DFT results

## Mg₁₄MnBi (#38)
r²SCAN results
computed band gap with spin-orbit coupling: 0.00 eV

## V2RuIr5 (Pbam)
r²SCAN results
computed band gap with spin-orbit coupling: 0.00 eV

## Ag₂PbRhCl₈ (#2)
r2SCAN+rVV10 results
computed band gap with spin-orbit coupling: 0.00 eV

## Pd₆Au₅Ga (#71)
r²SCAN results
computed band gap with spin-orbit coupling: 0.00 eV

## Na₂Ni₂USe₄ (#2)
r²SCAN results
computed band gap with spin-orbit coupling: 0.00 eV

## ScInTe2 (R3m)
HSE06 results
computed band gap with spin-orbit coupling: 0.00 eV

## Cu2Cd0.083Zn0.917GeSe4 (I-42m), random alloy
HSE06 results
computed band gap with spin-orbit coupling: 0.76 eV
computed gap bowing: -0.02 eV

## K₅AuI₄ (#139)
derived from HSE06 and from r2SCAN's bands fitted to HSE06's (with spin-orbit coupling) results
computed band gap with spin-orbit coupling: 3.47 eV

## IrPdZnAl (#99)
r²SCAN results
computed band gap with spin-orbit coupling: 0.00 eV